Ni9LaMg2 (space group R-3m, rhombohedral) by PBEsol → unit cell volume (hexagonal axes, 36 atoms) 473.8 Å³, volume per atom 13.16 Å³
Ga3PtTa2 (space group R-3m, rhombohedral) by HISS → unit cell volume (hexagonal axes) 274.8 Å³, number of atoms in the cell 18